According to r²SCAN shifted to the HSE06 gap, BaCaP4O12 in P21/c, #14 has a long-wavelength refractive index of 1.58, an optical dielectric constant of 2.51, a refractive index at 589 nm of 1.59, a Δn(λ → ∞) of 0.008, a birefringence value (Δn) at λ = 589 nm of 0.008 and an Abbe number of 80.

According to r²SCAN+rVV10 shifted to the HSE06 gap, Rb2K2CdSb2 in R-3m, #166 has a long-wavelength refractive index of 2.37, an optical dielectric constant of 5.60, a refractive index at 589 nm of 3.08, a Δn(λ → ∞) of 0.640, a birefringence value (Δn) at λ = 589 nm of 1.434 and a threshold energy for direct absorption of 1 per micrometer of 1.91 eV.

According to r²SCAN+rVV10 shifted to the HSE06 gap, BaCa3Se4 in P4/mmm, #123 has a long-wavelength refractive index of 2.24, an optical dielectric constant of 5.01, a refractive index at 589 nm of 2.36, a Δn(λ → ∞) of 0.002, a birefringence value (Δn) at λ = 589 nm of 0.004 and an Abbe number of 13.

According to r²SCAN shifted to the HSE06 gap, Sr2Re6S11 in R-3c, #167 has a long-wavelength refractive index of 3.12, an optical dielectric constant of 9.76, a refractive index at 589 nm of 3.56, a Δn(λ → ∞) of 0.122, a birefringence value (Δn) at λ = 589 nm of 0.251 and a threshold energy for direct absorption of 1 per micrometer of 2.27 eV.

According to r²SCAN+rVV10 shifted to the HSE06 gap, CsCd4P3 in P4/mmm, #123 has a long-wavelength refractive index of 3.08, an optical dielectric constant of 9.50, a refractive index at 589 nm of 3.64, a Δn(λ → ∞) of 0.067, a birefringence value (Δn) at λ = 589 nm of 0.305 and a threshold energy for direct absorption of 1 per micrometer of 1.44 eV.

According to r²SCAN+rVV10 shifted to the HSE06 gap, CsAgTe in P-6m2, #187 has a long-wavelength refractive index of 2.47, an optical dielectric constant of 6.10, a refractive index at 589 nm of 2.72, a Δn(λ → ∞) of 0.517, a birefringence value (Δn) at λ = 589 nm of 0.721 and a threshold energy for direct absorption of 1 per micrometer of 1.51 eV.

According to r²SCAN shifted to the HSE06 gap, Ag4CdGe2S7 in Cc, #9 has a long-wavelength refractive index of 2.50, an optical dielectric constant of 6.25, a refractive index at 589 nm of 2.81, a Δn(λ → ∞) of 0.062, a birefringence value (Δn) at λ = 589 nm of 0.135 and a threshold energy for direct absorption of 1 per micrometer of 1.96 eV.

According to r²SCAN shifted to the HSE06 gap, K2SnF6·H2O in Fddd, #70 has a long-wavelength refractive index of 1.39, an optical dielectric constant of 1.94, a refractive index at 589 nm of 1.40, a Δn(λ → ∞) of 0.014, a birefringence value (Δn) at λ = 589 nm of 0.014 and an Abbe number of 91.

At the r²SCAN+rVV10 shifted to the HSE06 gap level, CsLiIn2Br8 in R32, #155 shows a long-wavelength refractive index of 1.84, an optical dielectric constant of 3.38, a refractive index at 589 nm of 1.89, a Δn(λ → ∞) of 0.032, a birefringence value (Δn) at λ = 589 nm of 0.039 and an Abbe number of 23.

According to r²SCAN shifted to the HSE06 gap, Gd3GaO6 in Cmc21, #36 has a long-wavelength refractive index of 1.96, an optical dielectric constant of 3.83, a refractive index at 589 nm of 1.99, a Δn(λ → ∞) of 0.027, a birefringence value (Δn) at λ = 589 nm of 0.029 and an Abbe number of 44.

At the r²SCAN shifted to the HSE06 gap level, Ag2PbGeF8 in P2/m, #10 shows a long-wavelength refractive index of 1.64, an optical dielectric constant of 2.70, a refractive index at 589 nm of 1.66, a Δn(λ → ∞) of 0.035, a birefringence value (Δn) at λ = 589 nm of 0.036 and an Abbe number of 44.

At the r²SCAN shifted to the HSE06 gap level, K2YNpO6 in Fm-3m, #225 shows a long-wavelength refractive index of 2.01, an optical dielectric constant of 4.04, a refractive index at 589 nm of 2.08, an Abbe number of 18, a threshold energy for direct absorption of 1 per micrometer of 3.94 eV and a calculated E_onset − Eg of 0.84 eV.